DFT results

| Compound | Symmetry | Method | Density [g/cc] | Decomposition energy (negative if stable) [meV/atom] | E_coh per atom [eV/atom] | DOS at the Fermi level [per eV per atom] |
|---|---|---|---|---|---|---|
| Lu2RuZn | Fm-3m | PBE | 10.88 | -11 | 4.44 | 0.64 |
| TaW2ReOs4B2 | P4/mbm | PBE | 18.62 | 168 | 8.01 | 0.36 |